{"formula": "RhPdNiAl (110)", "sg": "F-43m, cubic", "case": "film thickness 4.2 Å", "xc": "HSE12s", "calculated energy band gap [eV]": 0.00}
{"formula": "MnFeO3", "sg": "R3, rhombohedral", "xc": "r2SCAN", "bulk modulus B [GPa]": 196}